compound	symmetry	system	method	remark	result
hexagonal CuMg<sub>2</sub>Se<sub>3</sub>	P6<sub>3</sub>/mcm	-	r2SCAN meta-GGA	has imaginary modes	most imaginary phonon frequency -31 cm-1; highest phonon frequency 261 cm-1
GeO	P212121	at 600 K	r2SCAN meta-GGA	-	median free path (heat carriers) 7.7 nm; median speed (heat carriers) 1.9 km/s; median lifetime (heat carriers) 4.1 ps
Sn3Sb2As	I4/mmm	-	r2SCAN+rVV10	-	plasma frequency 7.70 eV; rms Fermi velocity 13.0 ×10⁵ m/s; resistivity times mean free path 11.4 ×10⁻¹⁶ Ω m²; lowest plasma frequency 7.62 eV; highest plasma frequency 7.86 eV; resistivity times mean free path along best axis 11.1 ×10⁻¹⁶ Ω m²
monoclinic Ni<sub>2</sub>Rh<sub>4</sub>Pt<sub>3</sub>	C2/m	-	r2SCAN meta-GGA	-	site moments (Ni) 1.07 μB
Hf3Pd	Cmcm	-	r2SCAN meta-GGA	-	mean Bader basin volume (Hf) 19.3 Å³; mean Bader basin volume (Pd) 23.8 Å³
orthorhombic ScNiGe	Pnma	-	r2SCAN meta-GGA	-	colour CIELAB (L*) 73; colour CIELAB (a*) 2; colour CIELAB (b*) 2; colour CIELAB (C*) 3
monoclinic Ca<sub>2</sub>IrGa<sub>2</sub>	C2/m	-	r2SCAN meta-GGA	-	states at the Fermi level 0.43 per eV per atom
hexagonal scandium antimonide	P6<sub>3</sub>/mmc	-	r2SCAN meta-GGA	-	lattice constant a 4.159 Å; lattice constant c 13.73 Å